Simulation summary

[DFT-PBEsol] Zn2YSi2 (space group C2/m): cell volume = 169.2 Å³, number of formula units Z = 2
[DFT-r2SCAN] potassium hexafluorotantalate (KTaF6) (space group Fm-3m): cell volume (Z = 4) = 747.5 Å³, volume per atom = 23.36 Å³
[SevenNet-0 (machine-learned potential)] Zr2SrBaTe6 (space group P-6m2): unit-cell volume = 337.7 Å³, number of formula units Z = 1
[DFT-PBEsol] PtAl2 (space group P-3m1): conventional cell volume (Z = 1) = 45.85 Å³
[DFT-r2SCAN] Hf3RhCo4Ir4 (space group P2/m): cell volume V = 175.2 Å³, number of atoms in the cell = 12
[DFT-r2SCAN] Ca3Sn5 (space group Cmcm): unit cell volume = 905.9 Å³, number of formula units Z = 4
[DFT-PBEsol] Er2SbSe (space group R-3m): unit-cell volume (hexagonal axes) = 319.0 Å³, number of atoms in the cell = 12
[DFT-PBE] tetragonal perovskite strontium hafnate: unit-cell volume (Z = 4) = 279.9 Å³
[DFT (LDA)] Pb2Sn2Se3Te (space group P4/mmm): unit cell volume = 222.1 Å³, number of atoms in the cell = 8
[DFT-r2SCAN] Pb3Hg3Se5Te (space group P3m1): cell volume V (Z = 1) = 425.4 Å³
[HSE06+D3] inverse spinel nickel ferrite (space group Imma) (remark: D3 may have made this false): volume of the conventional unit cell = 284.8 Å³, number of formula units Z = 4
[DFT-r2SCAN] K2SnS2O8 (space group R-3m): unit cell volume (hexagonal axes, 39 atoms) = 537.0 Å³
[DFT-PBE] Ir2PtAl4 (space group C2/m): cell volume V (14 atoms) = 245.8 Å³, volume per atom = 17.56 Å³
[Stillinger-Weber (force field)] Zn4S3Se (space group Cm): unit cell volume = 329.5 Å³, number of formula units Z = 2, volume per atom = 20.59 Å³
[PET-OMat-S (machine-learned potential)] Ni2Pt3RuW2 (space group Fmmm): unit cell volume (Z = 4) = 456.7 Å³
[CHGNet 0.3.0 (machine-learned potential)] lithium aluminate (LiAlO2) (space group P6_3/mmc): unit cell volume (8 atoms) = 80.92 Å³
[DFT-r2SCAN] Sc2CdO4 (space group Fd-3m): cell volume (Z = 8) = 728.6 Å³
[PET-MAD-S 1.6 (machine-learned potential)] AlSnInSc (space group Pmmm): unit cell volume = 83.88 Å³, number of atoms in the cell = 4
[DFT-r2SCAN] HfBaAsPO8 (space group Cm): unit-cell volume = 367.1 Å³, number of formula units Z = 2, volume per atom = 15.30 Å³
[PET-OMat-S+D3(BJ) (machine-learned potential)] ordered Mg0.5Zn0.5O (space group P4/mmm): conventional cell volume = 38.64 Å³, number of atoms in the cell = 4
[DFT-PBEsol] calcium peroxide (CaO2) (space group C2/c): cell volume = 145.2 Å³, number of formula units Z = 4
[MACE-MPA-0 (machine-learned potential)] PtCrTi2 (space group Ama2) (remark: not the ground state): cell volume = 241.8 Å³, number of formula units Z = 4
[DFT-r2SCAN] Cu2Ir3CoBa2 (space group Pm): unit cell volume (8 atoms) = 178.9 Å³, volume per atom = 22.36 Å³
[PET-OMAD-S (machine-learned potential)] C3Si5 (space group R3m): unit cell volume (hexagonal axes) = 294.7 Å³, number of atoms in the cell = 24
[PET-OMat-S (machine-learned potential)] HgMg3Cd4S4Se4 (space group P3m1): unit cell volume (16 atoms) = 431.2 Å³
[DFT-PBE] barium tellurate (BaTeO4) (space group F-43m): unit cell volume (Z = 4) = 538.1 Å³
[SevenNet-l3i5 (machine-learned potential)] GaInCuO4 (space group R3m): cell volume (hexagonal axes, Z = 3) = 251.3 Å³, volume per atom = 11.97 Å³
[DFT-r2SCAN] W2HfTa3 (space group P4/mmm): unit-cell volume (Z = 1) = 107.2 Å³
[rVV10] C6H18N8O6Se2 (space group P-1): volume of the conventional unit cell (Z = 1) = 372.7 Å³
[r²SCAN+U] orthorhombic bismuth chromite: unit cell volume = 233.2 Å³, number of atoms in the cell = 20
[MS2] In4Se3 (space group Pnnm): unit cell volume (28 atoms) = 770.6 Å³
[r²SCAN+rVV10] CdRa2O3 (space group Immm): cell volume (Z = 2) = 240.5 Å³